Calculated properties

GdHCl in R-3m, no. 166 / r²SCAN+rVV10 / net magnetic moment 0.00 μB per formula unit
Cr2CoB2 in Cmmm, no. 65 / r²SCAN / net moment per formula unit 4.5 μB
ZrSi2 in Cmcm / PBEsol / total magnetic moment 0.00 μB per formula unit
Li2SrSnSe4 in I-42m / PBE / total spin moment per formula unit 0.00 μB